Simulation summary

Ir3Si5 (P21/c), interstitial Ni by r²SCAN, against HSE06's band edges -> donor transition level below the conduction band minimum 1.10 eV, distance of the deepest charge transition level from the closer band edge 0.40 eV
Ba3ScBi3 intermetallic (Cmce), Cr_Sc defect by r²SCAN+rVV10, against HSE06's band edges -> donor transition level below the conduction band minimum 1.11 eV, acceptor charge transition level referenced to the VBM 0.39 eV, distance of the deepest charge transition level from the closer band edge 0.39 eV
β-MgMoO4 (C2/m), interstitial Cd by r²SCAN, against HSE06's band edges -> donor transition level below the conduction band minimum 1.45 eV, acceptor charge transition level referenced to the VBM 4.74 eV, distance of the deepest charge transition level from the closer band edge 1.82 eV
GaGeO3 (P-31m), In_Ge defect by r²SCAN, against HSE06's band edges -> donor transition level below the conduction band minimum 2.84 eV, acceptor charge transition level referenced to the VBM 1.27 eV, distance of the deepest charge transition level from the closer band edge 1.27 eV, peak emission energy E_em of the defect 1.68 eV, defect capture barrier E_b (classical) 0.72 eV
HgCu2GeTeS3 (Cm), Nb_Cu defect by r²SCAN, against HSE06's band edges -> donor transition level below the conduction band minimum 0.15 eV, distance of the deepest charge transition level from the closer band edge 0.15 eV
orthorhombic YLaO3 (Pnma), H_i defect by r²SCAN, against HSE06's band edges -> donor transition level below the conduction band minimum 2.63 eV, acceptor charge transition level referenced to the VBM 3.68 eV, distance of the deepest charge transition level from the closer band edge 2.63 eV, formation energy of H_i⁺ at the VBM relative to H2 gas -1.97 eV
wurtzite BAs, H_i defect by r²SCAN+rVV10, against HSE06's band edges -> donor transition level below the conduction band minimum 1.53 eV, acceptor charge transition level referenced to the VBM 0.65 eV, distance of the deepest charge transition level from the closer band edge 0.65 eV, E_f(H_i⁺, E_F = E_VBM) 2.66 eV
tin sulfide (SnS2) (Fd-3m), Sc_Sn defect by r²SCAN, against HSE06's band edges -> donor transition level below the conduction band minimum 1.24 eV, acceptor charge transition level referenced to the VBM 0.83 eV, distance of the deepest charge transition level from the closer band edge 0.83 eV, peak emission energy E_em of the defect 0.83 eV, defect capture barrier E_b (classical) 0.28 eV
wolframite-type NbScO4, Sn_Sc defect by r²SCAN, against HSE06's band edges -> donor transition level below the conduction band minimum 0.80 eV, acceptor charge transition level referenced to the VBM 4.33 eV, distance of the deepest charge transition level from the closer band edge 0.80 eV
ordered In0.5Al0.5P (P-4m2), Si_P defect by r²SCAN, against HSE06's band edges -> donor transition level below the conduction band minimum 2.20 eV, distance of the deepest charge transition level from the closer band edge 0.72 eV, acceptor charge transition level referenced to the VBM 0.72 eV, defect capture barrier E_b (classical) 1.84 eV, acceptor-related emission peak energy 1.32 eV
copper beryllium aluminum telluride (CuBe2AlTe4) (Pmn21), H_i defect by r²SCAN+rVV10, against HSE06's band edges -> donor transition level below the conduction band minimum 1.70 eV, acceptor charge transition level referenced to the VBM 0.51 eV, distance of the deepest charge transition level from the closer band edge 0.51 eV, E_f(H_i⁺, E_F = E_VBM) 1.44 eV
lanthanum yttrium oxide (La3YO6) (R-3), substitutional vanadium impurity at the La site by r²SCAN, against HSE06's band edges -> donor transition level below the conduction band minimum 2.09 eV, acceptor charge transition level referenced to the VBM 3.90 eV, distance of the deepest charge transition level from the closer band edge 2.60 eV